DFT results

Task: estimate the r²SCAN result for BeCu₂O₄ in Pnma.
Answer: density 5.38 g/cm^3, energy relative to competing phases 60 meV atom⁻¹ and cohesive energy 4.52 eV per atom